Simulation summary

Crystal, Symmetry, Functional, Result
MgCd2Te3, Cm, PET-MAD-S 1.6 (machine-learned potential), unit cell volume 415.6 Å³; number of formula units Z 2; volume per atom 34.64 Å³
monoclinic Mo6C5, C2/m, MACE-MPA-0 (machine-learned potential), unit cell volume 251.8 Å³; number of formula units Z 2
rhombohedral H4PbNCl3, R3, r²SCAN, "unit cell volume (hexagonal axes, Z = 3) 528.5 Å³"
trigonal Lu2S2Te, P-3m1, LDA, unit cell volume (5 atoms) 117.7 Å³
Cu2AlBS4, I-4, PBEsol, unit cell volume (16 atoms) 253.4 Å³; volume per atom 15.83 Å³
cubic CdCa2SeO6, Fm-3m, BEEF-vdW, unit cell volume 515.6 Å³; number of formula units Z 4
Te, Pnnm, r2SCAN+rVV10, unit cell volume (6 atoms) 221.8 Å³; volume per atom 36.97 Å³
YTiO, P4/nmm, OFR2, unit cell volume 90.72 Å³; number of formula units Z 2